First-principles data

Calculations on SSb$_5$Sc$_6$ (C2/m, #12) with r²SCAN yield a total spin moment of 0.00 μB per formula unit.
With GGA-PBE, we obtain for ErPdPtTm (F-43m, #216) (remark: 4f moments left out) a total spin moment of 0.00 μB per formula unit.
Calculations on Ag$_2$F$_8$Ni (P-1, #2) with r2SCAN+U yield a total spin moment of 0.00 μB per formula unit.
Calculations on Hg$_2$NaTl$_4$Tm (P4/mmm, #123) with r²SCAN (remark: 4f moments left out) yield a total spin moment of 0.00 μB per formula unit.
Calculations on MnPd$_8$ (I4/mmm, #139) with LDA yield a total spin moment of 4.68 μB per formula unit.
Calculations on GeNiZr (Pnma, #62) with r²SCAN yield a total spin moment of 0.00 μB per formula unit.
Calculations on Co$_2$Ga$_3$Sc (P6/mmm, #191) with r²SCAN yield a total spin moment of 0.46 μB per formula unit.
Calculations on ZnSnTeO6 (P312) with r²SCAN yield a total spin moment of 0.00 μB per formula unit.
With r2SCAN+rVV10, we obtain for AuTaTe$_5$W (C2/m, #12) a total spin moment of 0.00 μB per formula unit.
With r²SCAN, we obtain for V2CP MAX phase (P63/mmc) a total spin moment of 0.00 μB per formula unit.
With r²SCAN, we obtain for Cu$_2$PtSi (I4/mcm, #140) a total spin moment of 0.00 μB per formula unit.
With r²SCAN, we obtain for Nb2Pt3 (Immm) a total spin moment of 0.00 μB per formula unit.
With r²SCAN, we obtain for Os$_7$PtRe$_2$ (P-6m2, #187) a total spin moment of 0.00 μB per formula unit.
With r2SCAN+rVV10, we obtain for Mg$_2$O$_6$PY (P2$_1$2$_1$2$_1$, #19) a total spin moment of 0.00 μB per formula unit.
Calculations on Cu$_4$MnSn (F-43m, #216) with r²SCAN yield a total spin moment of 0.00 μB per formula unit.
Calculations on BCuMg$_{12}$S$_{14}$ (P1, #1) with r2SCANh yield a total spin moment of 0.00 μB per formula unit.